Simulation summary

PbMgCdO4 (space group #74) by DFT (r2SCAN) => energy of formation -1.65 eV/atom
Al4Te2SeS (space group #160) by PET-OMAD-S+D3(BJ) (machine-learned potential) => energy of formation -0.43 eV/atom